We ran DFT (PBEsol) on NbCu$_3$ [Pm$\bar{3}$m] and found that its conventional cell volume is 53.65 Å³ and its number of formula units Z is 1.